tetragonal BrF$_{5}$ (bromine pentafluoride) (space group I4, tetragonal)
functional: r²SCAN+rVV10
unit cell volume (Z = 2): 165.4 Å³

tetragonal Ca2 Ge7 O16 (space group P$\bar{4}$b2, tetragonal)
functional: HSE
cell volume V: 603.0 Å³
number of atoms in the cell: 50

orthorhombic O4 Ti1 V2 (space group Cmmm, orthorhombic)
functional: r²SCAN+U
cell volume V: 154.7 Å³
number of atoms in the cell: 14

trigonal As1 Ca1 I1 Mg1 (space group P$\bar{3}$m1, trigonal)
functional: r²SCAN+rVV10
unit-cell volume: 233.3 Å³
number of formula units Z: 2

orthorhombic B1 Ni1 Si2 Ti5 (space group Amm2, orthorhombic)
functional: WC
unit cell volume: 244.2 Å³
number of formula units Z: 2

orthorhombic Cl1 Sc1 Se1 (space group Pmmn, orthorhombic)
functional: rVV10
volume of the conventional unit cell: 150.3 Å³
number of atoms in the cell: 6

orthorhombic B3 Ca1 Co1 O7 (space group Cmme, orthorhombic)
functional: PBE+U
unit cell volume (48 atoms): 415.2 Å³

BiGaO3 (space group Cm)
functional: GGA-PBEsol
cell volume V: 129.3 Å³
number of formula units Z: 2
volume per atom: 12.93 Å³

trigonal Al4 S1 Se2 Te1 (space group P3m1, trigonal)
functional: LDA+SOC
conventional cell volume: 196.2 Å³
number of formula units Z: 1

trigonal Mo1 N3 Ti1 Zr1 (space group P312, trigonal)
functional: optB86b-vdW
unit cell volume: 127.6 Å³
number of atoms in the cell: 12

hexagonal Cu2 La1 (space group P6/mmm, hexagonal)
functional: GGA-PBEsol
unit cell volume (Z = 1): 59.30 Å³
volume per atom: 19.77 Å³

orthorhombic As1 Au1 Rb2 (space group Cmcm, orthorhombic)
functional: r²SCAN
cell volume (16 atoms): 527.5 Å³
volume per atom: 32.97 Å³